{"compound": "Cu2 Pt2 Ta1", "space_group": "C2/m, No. 12", "method": "r²SCAN", "mean ε2 over 800–2500 nm (interband only, no Drude term)": 24}
{"compound": "B2 Ru5 Ta3", "space_group": "P4/mbm, No. 127", "method": "r²SCAN", "mean ε2 over 800–2500 nm (interband only, no Drude term)": 11}
{"compound": "Ir4 Rh1", "space_group": "R-3m, No. 166", "method": "r²SCAN", "mean ε2 over 800–2500 nm (interband only, no Drude term)": 52}
{"compound": "Ba2 Ga6 Pt1 Ru1", "space_group": "R-3m, No. 166", "method": "r²SCAN", "mean ε2 over 800–2500 nm (interband only, no Drude term)": 33}
{"compound": "Co2 Fe1 Pt1", "space_group": "I-4m2, No. 119", "method": "r²SCAN", "mean ε2 over 800–2500 nm (interband only, no Drude term)": 35}
{"compound": "Zr4Rh3Ge", "space_group": "Pm", "method": "r²SCAN", "mean ε2 over 800–2500 nm (interband only, no Drude term)": 44}
{"compound": "SrPdGa2Si", "space_group": "Imm2", "method": "r²SCAN", "mean ε2 over 800–2500 nm (interband only, no Drude term)": 18}
{"compound": "RuPt4", "space_group": "I4/m", "method": "r²SCAN", "mean ε2 over 800–2500 nm (interband only, no Drude term)": 119}
{"compound": "ScZrPt4Ga2", "space_group": "P-6m2", "method": "r²SCAN", "mean ε2 over 800–2500 nm (interband only, no Drude term)": 26}
{"compound": "Ir1 Sc3", "space_group": "Pnma, No. 62", "method": "r²SCAN", "mean ε2 over 800–2500 nm (interband only, no Drude term)": 33}
{"compound": "Au1 Cu4 Ga1", "space_group": "Pmmn, No. 59", "method": "r²SCAN", "mean ε2 over 800–2500 nm (interband only, no Drude term)": 29}
{"compound": "ScTaRu2", "space_group": "P4/mmm", "method": "r²SCAN", "mean ε2 over 800–2500 nm (interband only, no Drude term)": 22}
{"compound": "Bi1 O4 Pu1", "space_group": "I41/amd, No. 141", "method": "r²SCAN+U", "mean ε2 over 800–2500 nm (interband only, no Drude term)": 6.9}
{"compound": "Nb2 Ru3 V1", "space_group": "Pmma, No. 51", "method": "r²SCAN", "mean ε2 over 800–2500 nm (interband only, no Drude term)": 52}
{"compound": "Ag5 In1 Sr1", "space_group": "I-4m2, No. 119", "method": "r²SCAN", "mean ε2 over 800–2500 nm (interband only, no Drude term)": 50}
{"compound": "Ag1 Ca2 Ir1", "space_group": "P4/mmm, No. 123", "method": "r²SCAN", "mean ε2 over 800–2500 nm (interband only, no Drude term)": 38}